First-principles data

| Compound | Space group | Case | Functional | Distance of the deepest anion-vacancy transition level from the closest band edge in DD-RSH-CAM [eV] | DD-RSH-CAM donor ionization energy [eV] |
|---|---|---|---|---|---|
| rhombohedral ordered Mg0.5Hg0.5Te | R3m, no. 160 | Te vacancy defect | the study of a defect in DD-RSH-CAM (with r2SCAN+rVV10's lattice and size correction) | 0.53 | 0.53 |